Within DFT (r2SCAN), GdPS4 (I41/acd, No. 142) is found to have an average volume of gadolinium atoms by Bader partitioning of 17.1 Å³, an average volume of phosphorus atoms by Bader partitioning of 9.9 Å³ and an average volume of sulfur atoms by Bader partitioning of 28.2 Å³.

Within r2SCAN+rVV10, the barium calcium sulfide BaCaS2 (P63/mmc, No. 194) is found to have an average volume of barium atoms by Bader partitioning of 27.0 Å³, an average volume of calcium atoms by Bader partitioning of 13.8 Å³ and an average volume of sulfur atoms by Bader partitioning of 33.9 Å³.

Within DFT (r2SCAN), intermetallic TaRh6Sn (P4/mmm, No. 123) is found to have an average volume of tantalum atoms by Bader partitioning of 11.9 Å³, an average volume of rhodium atoms by Bader partitioning of 15.3 Å³ and an average volume of tin atoms by Bader partitioning of 14.3 Å³.

the strontium antimonide Sr4Sb3 (I-43d, No. 220) was studied in r2SCAN+rVV10, where its average volume of strontium atoms by Bader partitioning equals 21.4 Å³ and its average volume of antimony atoms by Bader partitioning equals 53.4 Å³.

fresnoite-type (NH4)2V3O8 was studied in r2SCAN+U+rVV10, where its average volume of nitrogen atoms by Bader partitioning equals 15.0 Å³, its average volume of hydrogen atoms by Bader partitioning equals 2.6 Å³, its average volume of vanadium atoms by Bader partitioning equals 7.9 Å³ and its average volume of oxygen atoms by Bader partitioning equals 17.4 Å³.

Within DFT (r2SCAN), intermetallic CaGa4 (I4/mmm, No. 139) is found to have an average volume of calcium atoms by Bader partitioning of 14.9 Å³ and an average volume of gallium atoms by Bader partitioning of 21.1 Å³.

intermetallic PdAuSn6 (C2/m, No. 12) was studied in DFT (r2SCAN), where its average volume of palladium atoms by Bader partitioning equals 22.4 Å³, its average volume of gold atoms by Bader partitioning equals 26.8 Å³ and its average volume of tin atoms by Bader partitioning equals 27.6 Å³.

Within DFT (r2SCAN), Ru5RhGa6 (Immm) is found to have an average volume of ruthenium atoms by Bader partitioning of 16.2 Å³, an average volume of rhodium atoms by Bader partitioning of 16.2 Å³ and an average volume of gallium atoms by Bader partitioning of 10.8 Å³.

NiSb3(PO4)6 (R3, No. 146) was studied in r2SCAN+U, where its average volume of nickel atoms by Bader partitioning equals 7.3 Å³, its average volume of antimony atoms by Bader partitioning equals 8.4 Å³, its average volume of phosphorus atoms by Bader partitioning equals 2.8 Å³ and its average volume of oxygen atoms by Bader partitioning equals 15.6 Å³.

Within DFT (r2SCAN), the zirconium nickel germanide Zr3Ni6Ge5 (Pmmn, No. 59) is found to have an average volume of zirconium atoms by Bader partitioning of 13.8 Å³, an average volume of nickel atoms by Bader partitioning of 13.0 Å³ and an average volume of germanium atoms by Bader partitioning of 16.4 Å³.

Within DFT (r2SCAN), Zr5SiSb3 (P63/mcm, No. 193) is found to have an average volume of zirconium atoms by Bader partitioning of 16.1 Å³, an average volume of silicon atoms by Bader partitioning of 20.9 Å³ and an average volume of antimony atoms by Bader partitioning of 29.1 Å³.

Fr2S2O7 (P-1, No. 2) was studied in DFT (r2SCAN), where its average volume of francium atoms by Bader partitioning equals 41.0 Å³, its average volume of sulfur atoms by Bader partitioning equals 4.0 Å³ and its average volume of oxygen atoms by Bader partitioning equals 17.9 Å³.

Within DFT (r2SCAN), AgZnIn4 (P4/mmm) is found to have an average volume of silver atoms by Bader partitioning of 22.5 Å³, an average volume of zinc atoms by Bader partitioning of 18.6 Å³ and an average volume of indium atoms by Bader partitioning of 25.2 Å³.

the zinc gallium fluoride ZnGaF6 (R-3, No. 148) was studied in DFT (r2SCAN), where its average volume of zinc atoms by Bader partitioning equals 7.4 Å³, its average volume of gallium atoms by Bader partitioning equals 6.4 Å³ and its average volume of fluorine atoms by Bader partitioning equals 13.2 Å³.

intermetallic Na2Li2SrBi2 (R-3m, No. 166) was studied in r2SCAN+rVV10, where its average volume of sodium atoms by Bader partitioning equals 11.4 Å³, its average volume of lithium atoms by Bader partitioning equals 4.5 Å³, its average volume of strontium atoms by Bader partitioning equals 22.2 Å³ and its average volume of bismuth atoms by Bader partitioning equals 69.9 Å³.

Within r2SCAN+U, the barium vanadium oxide BaV13O18 (P-1, No. 2) is found to have an average volume of barium atoms by Bader partitioning of 23.7 Å³, an average volume of vanadium atoms by Bader partitioning of 8.3 Å³ and an average volume of oxygen atoms by Bader partitioning of 11.8 Å³.

Within DFT (r2SCAN), Ba4MgIn2 (R-3m) is found to have an average volume of barium atoms by Bader partitioning of 36.9 Å³, an average volume of magnesium atoms by Bader partitioning of 36.4 Å³ and an average volume of indium atoms by Bader partitioning of 62.9 Å³.

Within DFT (r2SCAN), intermetallic SmPdIn (P-62m, No. 189) is found to have an average volume of samarium atoms by Bader partitioning of 19.3 Å³, an average volume of palladium atoms by Bader partitioning of 24.5 Å³ and an average volume of indium atoms by Bader partitioning of 23.7 Å³.

Within DFT (r2SCAN), RhTeS2 (R-3m, No. 166) is found to have an average volume of rhodium atoms by Bader partitioning of 14.2 Å³, an average volume of tellurium atoms by Bader partitioning of 30.7 Å³ and an average volume of sulfur atoms by Bader partitioning of 19.9 Å³.

Within DFT (r2SCAN), intermetallic PdCu5Au4 (P4/mmm, No. 123) is found to have an average volume of palladium atoms by Bader partitioning of 15.8 Å³, an average volume of copper atoms by Bader partitioning of 10.9 Å³ and an average volume of gold atoms by Bader partitioning of 18.0 Å³.

Within DFT (r2SCAN), TiPd12Ag3 (P4/mmm) is found to have an average volume of titanium atoms by Bader partitioning of 9.4 Å³, an average volume of palladium atoms by Bader partitioning of 15.9 Å³ and an average volume of silver atoms by Bader partitioning of 15.0 Å³.

Sr7H12At2 (P-6, No. 174) was studied in DFT (r2SCAN), where its average volume of strontium atoms by Bader partitioning equals 19.3 Å³, its average volume of hydrogen atoms by Bader partitioning equals 13.2 Å³ and its average volume of astatine atoms by Bader partitioning equals 43.0 Å³.

Within r2SCAN+rVV10, the barium europium chloride Ba2EuCl7 (P21/c, No. 14) is found to have an average volume of barium atoms by Bader partitioning of 25.7 Å³, an average volume of europium atoms by Bader partitioning of 17.0 Å³ and an average volume of chlorine atoms by Bader partitioning of 30.0 Å³.

Fr2KMo3F12 (R-3m) was studied in r2SCAN+U, where its average volume of francium atoms by Bader partitioning equals 44.0 Å³, its average volume of potassium atoms by Bader partitioning equals 19.9 Å³, its average volume of molybdenum atoms by Bader partitioning equals 13.0 Å³ and its average volume of fluorine atoms by Bader partitioning equals 16.5 Å³.